How well do first-principles methods describe AlB2 (P6/mmm)?

Entropy at 300 K: calculated: DFT (PBEsol) 35.94 J/(K mol AlB2); r2SCAN meta-GGA 35.22 J/(K mol AlB2); DFT-LDA 34.92 J/(K mol AlB2); PET-OMAD-S (machine-learned potential) 35.31 J/(K mol AlB2) | measured: 34.73 J/(mol K) (standard entropy, 298.15 K)
Formation energy: calculated: PW91 -0.077 eV/atom; RPA@r²SCAN -0.05 eV/atom; SevenNet-0 (machine-learned potential) -0.072 eV/atom; DFT (PBEsol) -0.069 eV/atom; the RPA on formation and cohesion (on r²SCAN's orbitals) -0.05 eV/atom; PET-MAD-S 1.6 (machine-learned potential) -0.039 eV/atom; HSE06 hybrid DFT -0.052 eV/atom; r2SCAN meta-GGA -0.045 eV/atom; DFT (PBE) -0.041 eV/atom; MS-PBEl -0.049 eV/atom; MACE-MPA-0 (machine-learned potential) -0.065 eV/atom; DFT-LDA -0.071 eV/atom; PBEsol+SOC -0.073 eV/atom; r²SCAN+rVV10 -0.052 eV/atom | measured: -67 kJ/mol, or -0.231 eV/atom (formation enthalpy, hexagonal); -66.94 kJ/mol, or -0.2313 eV/atom (formation enthalpy, 298 K)
Young's modulus: calculated: PET-OMAD-S (machine-learned potential) 264.6 GPa; r2SCAN meta-GGA 309 GPa; MACE-MPA-0 (machine-learned potential) 193.4 GPa; DFT (PBEsol) 305 GPa; r²SCAN+rVV10 312 GPa; DFT-LDA 319.1 GPa; DFT (PBE) 286 GPa | measured: 500 GPa (single crystal, platelets, tensile, in platelet plane); 412 GPa